Simulation summary

Crystal, Space group, Case, Method, Remark, Result
fluorite-type PtIn2, -, "(3 1 1) facet, film thickness 5.8 Å", LDA, doubtful: it includes the strain energy of another functional's geometry, surface energy γ 1.41 J/m^2
Mn2Ni5Pt, Pbam, -, r2SCAN, -, NN Mn–Ni separation 2.49 angstrom; nearest-neighbour spacing d(Ni–Ni) 2.52 angstrom; NN Ni–Pt separation 2.56 angstrom
CaLiAl, P-62m, constrained to the CaMgAl lattice, r2SCAN, doubtful, DOS near EF (about ±0.2 eV) 0.925 states/eV per atom
Hg2STe, I-42d, constrained to the Cd2STe lattice, r2SCAN, -, lowest zone-center optical phonon frequency (negative if imaginary) 14.10 cm-1
Sr2Zn2Ga, C2/c, -, r2SCAN, -, Zn 3d orbital occupancy per atom 10; barycentre of the filled part of the Zn 3d band referenced to the Fermi energy -7.36 eV; Ga 4s orbital occupancy per atom 1.7; barycentre of the filled part of the Ga 4s band referenced to the Fermi energy -5.98 eV; Ga 4p orbital occupancy per atom 3.6; barycentre of the filled part of the Ga 4p band referenced to the Fermi energy -1.79 eV
braunite (Mn7SiO12), -, -, r²SCANh, -, bulk modulus K 195 GPa
C8H5BrN4, P21/c, -, r²SCAN+rVV10, -, "electron DOS mass mde 8.5 m_0; Nc at 300 K 6.2e+20 cm⁻³; CB1–CB2 separation 0.00 eV; hole effective mass mh* 2.7 m_0; m*_DOS,h 6.1 m_0; effective DOS Nv (T = 300 K) 3.8e+20 cm⁻³"
Cs3AlO3, P21/c, "(110) surface, ending in Cs over Cs, O (out of CsO), CsO, Cs, AlO, O, AlO, Cs, O (out of CsO) and CsO, from the bulk band edges", HSE06, -, conduction band minimum below the vacuum level -0.51 eV
MoAlO2, R-3m, -, rSCAN, -, DOS near EF (about ±0.2 eV) 0.260 states/eV per atom; mean carrier speed at the Fermi energy 6.646 10⁵ m/s
ZnPtH6, R-3, -, HSE06, -, bulk modulus K 29 GPa
VPtGa, F-43m, -, r2SCAN, -, bulk modulus K 175 GPa
film of Hf3Al3C5 (0001) on hexagonal CdS (10-10), -, -, r²SCAN+rVV10, -, shortest interatomic distance across the interface 2.30 angstrom; interface dipole potential -1.18 eV
Ti2As, Pnma, -, r2SCAN, -, real part ε1 of the complex permittivity for 633 nm light 1.7; ε″(633 nm) 20
MgLa3Ru, Pm-3m, -, LDA, -, volume 31.6 A^3/atom
film of Au (111) on ThO2 (111), -, -, r²SCAN+rVV10, -, shortest interatomic distance across the interface 2.32 angstrom; interface dipole potential 1.12 eV
BaB4O6F2, P21/c, -, r2SCAN, -, calculated direct gap Eg^dir 7.44 eV
Sn4Se7S, R3m, -, rev-vdW-DF2, -, volume 26.5 A^3/atom
Hg2Mo2O7, P-1, -, HSE06, -, calculated Eg 3.03 eV
Tl2Ca3Cl8, C2/m, -, r²SCAN shifted to the HSE06 gap + SOC, -, long-wavelength limit of the optical refractive index n∞ 1.74; electronic dielectric constant 3.03; refractive index n (λ = 589 nm) 1.78; Δn (long-wavelength limit) 0.019; birefringence at 589 nm 0.022; Abbe value 29
film of LuS (100) on InVO4 (001), -, -, r²SCAN+rVV10, -, shortest interatomic distance across the interface 2.03 angstrom; interface dipole potential -1.71 eV
PdSe (100)/LaOF (101) heterostructure, -, -, r²SCAN+rVV10 with HSE06 band edges, -, Ev(PdSe) - Ev(LaOF) 1.53 eV; Ec(PdSe) - Ec(LaOF) -3.95 eV
KRhHfS3, P21/m, -, r2SCAN, -, "CIELAB lightness 53; CIELAB red-green coordinate a* 1; CIELAB b* (+ yellow, − blue) -10; C* 10"
Er2Ni2Al, Immm, -, r2SCAN, -, average Bader volume of Er 16.6 Å³; average Bader volume of Ni 20.7 Å³; average Bader volume of Al 15.4 Å³
PrIrI, P-3m1, -, r²SCAN+D4, -, volume 31.6 A^3/atom